DFT results

formula; space group; system; method; remark; ΔE_sub [eV]
ZrPt3S3Se5; Pm; Cl substituting for S (next to 2 Pt and 1 Zr), 1 in 6; r2SCAN; doubtful: it includes the strain energy of another functional's geometry; -0.03
Ca3Cu4Ga4; I-43m; Zn dopant on a Cu site, 1 of 16 replaced; PET-OMAD-S (machine-learned potential); -; 0.06
CaAgTaS4; Cmcm; Na dopant on a Ca site, 1 of 4 replaced; SevenNet-0 (machine-learned potential); -; 2.30
ScNi5Al4; P4/mmm; Ag dopant on a Ni site (14-fold site), 1 of 20 replaced; SevenNet-0 (machine-learned potential); -; 1.45
MgYAu2; Fm-3m; In dopant on an Au site, 1 of 16 replaced; HSE06; -; 0.67
Hg2Zn2SeTe3; Pm; Cl substituting for Se (site 1 of 2), 1 in 4; PET-MAD-S 1.6+D3(BJ) (machine-learned potential); -; -0.20
Sr5Ga5Bi; P-6m2; In dopant on a Bi site, 1 of 4 replaced; r²SCAN+SOC; doubtful: it includes the strain energy of another functional's geometry; 1.07
CsGeBiBr6; P312; Se substituting for Br, 1 in 18; PET-OMat-S (machine-learned potential); -; 1.62